Computed values

| compound | space group | functional | remark | net magnetic moment [μB per formula unit] |
|---|---|---|---|---|
| orthorhombic La₂Ag₂O₅ | Pbam | r²SCAN | - | 0.00 |
| monoclinic RbMn(SO₄)₂ | C2/m | r2SCAN+U | - | 0.00 |
| rhombohedral Ag₂Th₂N₂TeSe | R3m | r²SCAN | - | 0.00 |
| rhombohedral Ga₂TeSe | R3m | r2SCAN+rVV10 | - | 0.00 |
| WTi2O6 | P-31m | GGA-PBEsol | - | 1.61 |
| Ba3Ge4Ta6O26 | P-62m | r²SCAN | - | 0.00 |
| triclinic CuSn(NH₃)₂(OH)₆ | P1̄ | r2SCAN+rVV10 | - | 0.00 |
| orthorhombic TiFePt₂ | Pmmn | r²SCAN | - | 2.94 |
| RbMoF6 | R-3 | LDA | another spin order may be lower | 1.00 |
| Cs2BeAlTiO4(AsO4) | Pc | HSE | - | 0.00 |
| orthorhombic FeTcO₃ | Pna2₁ | HSE | - | 0.00 |
| hexagonal Gd2O3 | P-3m1 | r²SCAN | - | 0.00 |
| rhombohedral MnZr₃Se₆ | R3̄ | r²SCAN | - | 0.00 |
| K2BrCl5 | R-3m | r2SCAN+rVV10 | - | 0.00 |
| monoclinic AuSbS₂ | P2₁/m | r2SCAN+rVV10 | - | 0.00 |
| orthorhombic SrZnGe₂ | Cmcm | r²SCAN | - | 0.00 |
| orthorhombic InGaN₂ | Pmc2₁ | HSE | - | 0.00 |
| Li2PtSn | F-43m | r2SCAN+rVV10 | - | 0.00 |
| double perovskite Ba₂InSbO₆ | - | r²SCAN | - | 0.00 |
| cubic zirconium dialuminide (ZrAl₂) | Fd3̄m | r²SCAN | - | 0.00 |
| Ni2In-type MnPtGa | - | GGA-PBE | - | 3.71 |
| trigonal MgCd₂O₃ | P3̄m1 | HSE | - | 0.00 |
| tetragonal HfMoSn₄ | P4/nbm | r²SCAN | - | 0.00 |
| Heusler Co₂MnSi | - | rev-vdW-DF2 | - | 5.0 |